Computed values

beta-Sn, +1% [100] uniaxial strain; r²SCAN; mean density of states in a window of roughly ±0.2 eV centred on E_F: 0.445 states/eV per atom; average v_F: 13.20 10⁵ m/s; strain energy E_s: 0.428 meV/atom; stress along the uniaxial loading direction (positive for tension): 0.525 GPa